| formula | symmetry | case | theory | remark | result |
|---|---|---|---|---|---|
| α-SrTa2O6(100)/rhombohedral BiAlO3(11-20) | - | - | r²SCAN+rVV10 | - | shortest nearest-neighbor distance across the interface 1.86 Å |
| AlFeGe | #129 | - | HSE06 | - | density of states within about 0.4 eV of the Fermi energy 0.324 states/eV per atom |
| C2Cs2O4 | #14 | F_O, 4e site, x = 0.5, y = 0.15, z = 0.77, in the growth limit that most favours the defect | r²SCAN with HSE06 band edges | further charges may be stable | formation energy ΔEf with the Fermi level at the center of the bandgap 2.27 eV |
| As3BiLa2Rh4 | #115 | - | r²SCAN | - | magnitude of CQ(Bi) 550 MHz; position of the highest-frequency peak in the bismuth NQR spectrum 91.7 MHz |